First-principles data

We ran r²SCAN+U on CaMnO2 [Fd-3m] and found that its magnetic moment is 0.00 μB/formula unit.